First-principles data

r²SCAN+rVV10 predicts that Ba₃Y₃MgSe₈ [R-3m] has a ΔH_f of -2.13 eV per atom.

SevenNet-l3i5 (machine-learned potential) predicts that Sr2ZrTiO6 [C2/m] has a ΔH_f of -3.18 eV per atom.

HSE06 gives MgAu₂Ga [P6₃/mmc] (remark: doubtful: it includes the strain energy of another functional's geometry) a ΔH_f of -0.45 eV per atom.

PBEsol gives K3WS4 [I-43m] a ΔH_f of -0.95 eV per atom.

r²SCAN gives HfFeB₂ [Pnma] a ΔH_f of -0.64 eV per atom.

r²SCAN gives RbMn₄S₈ [R-3m] a ΔH_f of -0.93 eV per atom.

r²SCAN+rVV10 gives AgGaGeSe₄ [I-4] a ΔH_f of -0.40 eV per atom.

r²SCAN gives LiNbO3-type FeInO₃ [R3c] a ΔH_f of -1.72 eV per atom.

HSE06 gives KPO₃ [Pnma] a ΔH_f of -2.35 eV per atom. In experiments on KPO3 (monoclinic, P21/c), the formation enthalpy is -2.583 eV/atom.

r²SCAN+rVV10 gives In5P3Te3 [Pmm2] a ΔH_f of -0.36 eV per atom.

r²SCAN predicts that ScNbAs2 [R3m] has a ΔH_f of -1.12 eV per atom.

r²SCAN+rVV10 gives Li₂ScNpCl₈ [P2/m] a ΔH_f of -2.32 eV per atom.